At the PBEsol+DMFT level, TiPtAl5 (P4/mmm) shows a γ of 8.862 mJ/(mol K²).

According to r2SCAN meta-GGA, YPd2GeSi (I4mm) has a formation energy relative to the convex hull of 0.0 meV per atom, a cohesive energy of 5.08 eV per atom, a total DOS at the Fermi energy of 0.44 per eV per atom, an unrenormalized Sommerfeld coefficient γ0 of 5.25 mJ/(mol K²) and a ρ_calc of 7.62 g/cm3.

According to r2SCAN meta-GGA, AgCrZrS4 (P2/m) has a lattice vibrational entropy at 50 K of 28.0 J/(mol K), a lattice vibrational entropy at 100 K of 74.2 J/(mol K), a lattice vibrational entropy at 200 K of 157.5 J/(mol K), a lattice vibrational entropy at 298 K of 218.4 J/(mol K), a lattice vibrational entropy at 600 K of 334.6 J/(mol K) and a lattice vibrational entropy at 1000 K of 422.1 J/(mol K).

At the PBEsol+DMFT level, the La3V2N6(1 0 1) surface (I4/mmm) (7.6 Å slab) shows a γ of 7.00 mJ/(mol K²).

At the PBEsol+DMFT level, Fe3GaAl2 (P4/mmm) shows a γ of 35.046 mJ/(mol K²).

According to r2SCAN meta-GGA, Mg2Pt5Ga (Pbam) has a formation energy relative to the convex hull of 0.0 meV per atom, a cohesive energy of 5.13 eV per atom, a total DOS at the Fermi energy of 0.38 per eV per atom, an unrenormalized Sommerfeld coefficient γ0 of 7.12 mJ/(mol K²), a ρ_calc of 15.13 g/cm3 and an E_form (SOC) of -0.755 eV per atom.

According to r2SCAN meta-GGA, YScAgIn (F-43m) has a formation energy relative to the convex hull of 18 meV per atom, a cohesive energy of 3.80 eV per atom, a total DOS at the Fermi energy of 0.62 per eV per atom, an unrenormalized Sommerfeld coefficient γ0 of 5.88 mJ/(mol K²) and a ρ_calc of 6.33 g/cm3.

At the r2SCAN meta-GGA level, Ru3PtGa4 (Pmmm) shows a formation energy relative to the convex hull of 12 meV per atom, a cohesive energy of 4.94 eV per atom, a total DOS at the Fermi energy of 0.33 per eV per atom, an unrenormalized Sommerfeld coefficient γ0 of 6.24 mJ/(mol K²), a ρ_calc of 11.76 g/cm3 and an E_form (SOC) of -0.441 eV per atom.

At the r2SCAN meta-GGA level, cubanite (CuFe2S3) (Pnma) shows a constant-volume heat capacity at 50 K of 36.0 J/(mol K), a constant-volume heat capacity at 100 K of 75.6 J/(mol K), a constant-volume heat capacity at 200 K of 118.8 J/(mol K), a constant-volume heat capacity at 298 K of 133.8 J/(mol K), a constant-volume heat capacity at 600 K of 145.2 J/(mol K) and a constant-volume heat capacity at 1000 K of 148.2 J/(mol K).

According to r2SCAN meta-GGA, YHf5 (P-62m) has a formation energy relative to the convex hull of 68 meV per atom, a cohesive energy of 5.92 eV per atom, a total DOS at the Fermi energy of 0.68 per eV per atom, an unrenormalized Sommerfeld coefficient γ0 of 9.66 mJ/(mol K²), a ρ_calc of 11.5 g/cm3 and an E_form (SOC) of 0.068 eV per atom.

At the r2SCAN meta-GGA level, MgNi (Pm-3m) shows a formation energy relative to the convex hull of 57 meV per atom, a cohesive energy of 3.27 eV per atom, a total DOS at the Fermi energy of 0.31 per eV per atom, an unrenormalized Sommerfeld coefficient γ0 of 1.46 mJ/(mol K²) and a ρ_calc of 5.02 g/cm3.

At the r2SCAN+U level, Mg2NiO4 (Imma) shows a lattice vibrational entropy at 50 K of 2.1 J/(mol K), a lattice vibrational entropy at 100 K of 12.6 J/(mol K), a lattice vibrational entropy at 200 K of 51.1 J/(mol K), a lattice vibrational entropy at 298 K of 93.1 J/(mol K), a lattice vibrational entropy at 600 K of 193.2 J/(mol K) and a lattice vibrational entropy at 1000 K of 277.2 J/(mol K).